Ti6In2N in P-3m1 by r2SCAN+D3(BJ)-ATM -> unit cell volume (9 atoms) 144.3 Å³, volume per atom 16.03 Å³
Cs2VO3F in Pnma by PBE+U -> unit cell volume 664.2 Å³, number of atoms in the cell 28
Ba3TiCo11As36 in P-3 by DFT (r2SCAN) -> unit cell volume (Z = 1) 896.6 Å³
Pb9O4Br10 in P4/n by r2SCAN+rVV10 -> unit cell volume 1249 Å³, number of formula units Z 2, volume per atom 27.16 Å³
NaCl-type LiI by rVV10 -> unit cell volume (Z = 4) 216.6 Å³
Sr4In2N in I41/amd by DFT (r2SCAN) -> unit cell volume (28 atoms) 841.7 Å³
TlMnTe2 in R-3m by DFT (r2SCAN) -> unit cell volume (hexagonal axes) 348.8 Å³, number of formula units Z 3, volume per atom 29.07 Å³
Ta4W in I4/m by DFT-PBEsol -> unit cell volume 172.2 Å³, number of atoms in the cell 10
GaIn2N3 in Amm2 by DFT-PBEsol -> unit cell volume (Z = 4) 326.8 Å³
CdHg3Se4 in P-43m by DFT-PBEsol -> unit cell volume (8 atoms) 230.4 Å³
Ti2TaSi5Ge in P1 by PET-OMAD-S (machine-learned potential) -> unit cell volume 128.1 Å³, number of formula units Z 1, volume per atom 14.23 Å³
TiCrN2 in P4/mmm by DFT-PBEsol -> unit cell volume 35.72 Å³, number of atoms in the cell 4, volume per atom 8.931 Å³